DFT results

compound	symmetry	theory	spacing between the uppermost valence band and the next one of like spin [eV]	E_VBM − E_VBM(opposite spin) [eV]
KPuVBr₆	No. 163	r2SCAN+U+rVV10	0.00	1.85